Calculated properties

With r2SCAN, we obtain for AlYZn2 (R-3m, No. 166) an electrical resistivity at 300 K of 24.0 μΩ cm.
Calculations on BaScCu2Si2 (P-3m1) with PBEsol yield an electrical resistivity at 300 K of 31.1 μΩ cm.
With PBEsol, we obtain for Co4MnNb (F-43m, No. 216) an electrical resistivity at 300 K of 38.0 μΩ cm.
With r2SCAN, we obtain for GeRuSc (P-62m, No. 189) an electrical resistivity at 300 K of 77.0 μΩ cm.
Calculations on Au4Pt (I4/m, No. 87) with r2SCAN yield an electrical resistivity at 300 K of 2.8 μΩ cm. Measurements on Au0.8Pt0.2 (alloy, Fm-3m) find a resistivity of 25 μΩ cm (293 K).
With r2SCAN, we obtain for L12 NbZn3 (Pm-3m) an electrical resistivity at 300 K of 12.0 μΩ cm.
With r2SCAN, we obtain for gamma-CuTi-type AgZr an electrical resistivity at 300 K of 16.0 μΩ cm.
With PBEsol, we obtain for AgCuLa (P4/nmm, No. 129) an electrical resistivity at 300 K of 62.7 μΩ cm.
Calculations on AgAlCaZn2 (Imm2, No. 44) (constrained to the SrAgZn2Al lattice) with PBEsol yield an electrical resistivity at 300 K of 17.7 μΩ cm.
With r2SCAN, we obtain for AlIrMo3Nb3 (R3, No. 146) (remark: doubtful) an electrical resistivity at 300 K of 243.9 μΩ cm.
With PBEsol, we obtain for C4HfNb2Ta (Cmmm, No. 65) an electrical resistivity at 300 K of 20.1 μΩ cm.
Calculations on HfN2Ti (P4/mmm, No. 123) with PBEsol + spin-orbit coupling yield an electrical resistivity at 300 K of 19.0 μΩ cm.